Crystal  Symmetry  System  experiment  Method  Remark  Result
La2Sc2TeSe5  Amm2  -  -  DFT (r2SCAN)  -  electronic dielectric constant 9.25
Ru5TiZr2B2  P4/mbm  -  -  DFT (r2SCAN)  -  interband part of Im ε(ω) at a photon energy of 3 eV 27; interband part of Im ε(ω) at a photon energy of 5 eV 15
Ba4OS3  Pmm2  -  -  r2SCAN+rVV10  -  E_hull 87 meV/atom; cohesion energy 5.08 eV atom⁻¹; D_calc 4.55 g/cm³
VTi2WC4  -  (11-20) thin film, approximately 8 Å thick, with Hf on the outermost Ti sites  -  DFT (r2SCAN)  -  near-Fermi-level density of states (DOS, window half-width ≈ 0.2 eV) 0.318 states/eV per atom
Zn4Mg4S5Se3  P3m1  Te_Se center (site 3 of 3), 1 of 9 replaced  -  DFT-PBEsol  -  computed largest Eg near the Fermi energy 1.417 eV; computed energy separation between the highest filled and lowest empty states 1.417 eV
C2/m Ni3Sn4(100) on P4/nmm WO3(001)  -  -  -  r2SCAN+rVV10  -  closest atomic contact across the interface 1.95 Å; interfacial dipole shift -1.98 eV
cubic Hf3N4  I-43d  -  band gap = 1.8 eV (cubic Th3P4 type, nearly direct; spectroscopy combined with theory, soft X-ray spectroscopy), band gap = 1.8 eV (cubic (c-Hf3N4))  hybrid DFT (HSE06)  -  computed Eg^dir 1.95 eV; computed band gap including spin-orbit coupling 1.83 eV
InPt2Mg4Ge  P-6m2  -  -  DFT (r2SCAN)  -  average Bader volume per Mg atom 6.6 Å³; average Bader volume per Pt atom 37.9 Å³; average Bader volume per In atom 23.3 Å³; average Bader volume per Ge atom 23.8 Å³
Cd3OsSc4  P4/mmm  -  -  DFT (r2SCAN)  -  scandium 3d density of states at the Fermi energy per eV per scandium atom 0.92; osmium 5d density of states at the Fermi energy per eV per osmium atom 0.19; cadmium 4d density of states at the Fermi energy per eV per cadmium atom 0.016
Ti5Ta5Mo2  C2/m  -  -  DFT (r2SCAN)  -  CIE L* 75; colour parameter a* 5; CIELAB b* 0.00; metric chroma C*ab 5
C10H18N2O8Zn  P21/c  excess electron self-trapped as a small polaron  -  r2SCAN+rVV10  -  trapping energy 1.01 eV; Ec − Et 2.40 eV; lattice distortion energy 1.39 eV
SeAtCl  P1  -  -  r2SCAN+rVV10  -  average Bader volume per Se atom 28.1 Å³; average Bader volume per At atom 46.4 Å³; average Bader volume per Cl atom 32.0 Å³
SnNi2Sb  R-3m  -  -  hybrid DFT (HSE06)  doubtful: it relaxed to a cell whose proportions differ from the given one's by over 8%  min. optical phonon freq. at Γ (imag. as negative) 100.6 1/cm
C9H14ClN3O3  P21  -  -  hybrid DFT (HSE06)  -  computed bandgap 4.54 eV
Cu3AgF6 (201)  C2/m  top layer 3 F, then AgCu3  -  DFT (r2SCAN)  -  scalar surface stress ½ Tr f (positive if tensile) 0.7 N/m
ordered Mg0.25Cd0.75Te  P-43m  V_Cd center, growth conditions giving the lowest defect formation energy  -  r2SCAN+rVV10 with HSE06 band edges  further charges may be stable  formation energy (charge +2, Fermi level at VBM) 1.78 eV; formation energy (charge 0, Fermi level at VBM) 2.26 eV; formation energy (charge -1, Fermi level at VBM) 2.45 eV; formation energy (charge -2, Fermi level at VBM) 3.35 eV
RbGdZnSe3  Cmcm  -  -  r2SCAN+U ΔSCF, scaled to measurement  -  estimated lowest 4f→5d absorption energy of Ce³⁺ 2.66 eV
CuFe2Hf3  P4/mmm  -  -  DFT (r2SCAN)  metallic, and in good metals electrons carry most of the heat  ratio of bulk modulus to shear modulus 2.29; P-wave velocity VP 4.23 km/s; shear sound velocity 2.22 km/s; average speed of sound 2.48 km/s; θ_Debye 293 K; κph,min 0.76 W m-1 K-1
Pb6S3Se2Te  C2/m  -  -  DFT-PBEsol  -  min. optical phonon freq. at Γ (imag. as negative) 27.95 1/cm; average lattice thermal conductivity at 300 K 1.158 W m-1 K-1; directionally averaged lattice thermal conductivity at 300 K without isotope scattering 1.160 W m-1 K-1
Ga3CdCa  I-4m2  -  -  DFT (r2SCAN)  -  near-Fermi-level density of states (DOS, window half-width ≈ 0.2 eV) 0.204 states/eV per atom
Sb2SiTe5  P-1  -  -  r2SCAN+rVV10  -  formation energy -0.11 eV atom⁻¹
PuTlNaBr6  P-31c  -  -  r2SCAN+rVV10 shifted to the HSE06 gap  -  computed onset energy in excess of the band gap Eg 0.19 eV; direct absorption onset at α = 10 μm⁻¹ 2.82 eV; direct contribution to the absorption coefficient at 589 nm 5.0 per μm; maximum theoretical PV efficiency for a 0.5-micrometer-thick absorber (direct absorption only) 26.0 %
RuTa3B7  Cmcm  -  -  DFT (r2SCAN)  -  plasma energy ħω_p 4.05 eV; rms electron group velocity at EF 5.32 ×10⁵ m/s; ρλ 17.1 ×10⁻¹⁶ Ω m²; plasma frequency along the direction where it is lowest 3.72 eV; maximum plasma frequency 4.41 eV; best-axis ρλ 14.6 ×10⁻¹⁶ Ω m²
amorphous Zn46In31Zr23 oxide  -  -  -  r2SCAN+rVV10  a learned potential made the glass  cv (harmonic, 100 K) 0.196 kJ/(kg K); cv (harmonic, 150 K) 0.285 kJ/(kg K); cv (harmonic, 200 K) 0.352 kJ/(kg K); cv (harmonic, 250 K) 0.400 kJ/(kg K); cv (harmonic, 300 K) 0.434 kJ/(kg K); cv (harmonic, 400 K) 0.476 kJ/(kg K)